Fe₃Cr₂Si₃O₁₂ in Cc
functional: r²SCAN+U
nearest neighbours (Si–O): 1.64 Å
nearest neighbours (Cr–O): 1.96 Å
nearest neighbours (Fe–O): 2.21 Å

Ba₃Al(BO₃)₃ in R3̄
functional: r²SCAN
remark: without LO-TO splitting
highest zone-center phonon: 1315 cm⁻¹

Ba₂Zn₂As₂O in P6₃/mmc
functional: r²SCAN
formation energy: -1.4 eV per atom

1T-PtSe2 in P-3m1, Ti substituting for Pt, 1 in 9
functional: rev-vdW-DF2
substitution energy: -1.6 eV